Calculated properties

Formula; Symmetry; Theory; Result
AuSnSb; F-43m; optB88-vdW; unit cell volume (Z = 4) 330.1 Å³
CFe4SnZr2; P4/mmm; PET-OMat-S (machine-learned potential); "unit cell volume (8 atoms) 107.0 Å³; volume per atom 13.38 Å³"